NiNb$_3$P$_6$O$_{24}$ (P1)
functional: r2SCAN+U
cell volume V (34 atoms): 467.2 Å³

cubic ZrO2 (Fm-3m)
functional: LDA
cell volume V: 127.0 Å³
number of formula units Z: 4
volume per atom: 10.58 Å³

NaAu3ZrTe4 (Ima2)
functional: PBEsol
cell volume V: 1075 Å³
number of atoms in the cell: 36
volume per atom: 29.86 Å³

WSc$_6$O$_{12}$ (R$\bar{3}$)
functional: r2SCAN
cell volume V (hexagonal axes): 837.9 Å³
number of atoms in the cell: 57

LaGaO3 (P63/mmc)
functional: r2SCAN
cell volume V (Z = 2): 141.7 Å³
volume per atom: 14.17 Å³

Gd2Au4O9 (P42/mnm)
functional: r2SCAN
cell volume V (60 atoms): 851.4 Å³
volume per atom: 14.19 Å³

CuMgSb (F$\bar{4}$3m)
functional: r2SCAN+rVV10
cell volume V (12 atoms): 258.2 Å³

GaAuHf (P$\bar{6}$m2)
functional: PBE
cell volume V: 109.7 Å³
number of formula units Z: 2

Zr$_2$S (Pnnm)
functional: PBEsol
cell volume V (Z = 12): 648.4 Å³

MoNbO$_5$ (I4mm)
functional: PBE
cell volume V (14 atoms): 258.6 Å³

GaScYN$_3$ (P3m1)
functional: LAK
cell volume V: 72.36 Å³
number of atoms in the cell: 6

Ge$_2$SeTe (R$\bar{3}$m)
functional: r2SCAN
cell volume V (hexagonal axes): 583.9 Å³
number of formula units Z: 6